Simulation summary

Within derived from HSE06 and from an estimate of the branch point (r²SCAN), BaAs2P [C2/m] is found to have a shifted CNL position E_CNL − E_V of 0.278 eV.